DFT results

Q: What does linear response in r2SCAN give for YMgZn4 [P6/mmm]?
A: The electron-phonon mass enhancement parameter λ at the r2SCAN level is 0.53.

Q: What does linear response in r2SCAN give for Ag1 Cd1 Cu4 Se4 Sn2 Te4 [#111]?
A: The electron-phonon mass enhancement parameter λ at the r2SCAN level is 0.14.